Calculated properties

At the r2SCAN level, MoNiP2 (Pnma) shows a perceptual lightness L* of 76, an a* (CIELAB colour) of -2, a color parameter b* of 3 and a CIELAB chroma C* of 4.
At the r2SCAN+rVV10 level, C7H7NO5U (P-1) shows an electric field gradient (EFG) V_zz at nitrogen nuclei of -6.80 ×10²¹ V/m², a N quadrupolar asymmetry parameter η_Q of 0.08, a magnitude of C_Q(N) of 3.36 MHz, a highest N NQR frequency of 2.59 MHz, an electric field gradient (EFG) V_zz at uranium nuclei of 99.1 ×10²¹ V/m² and a U quadrupolar asymmetry parameter η_Q of 0.03.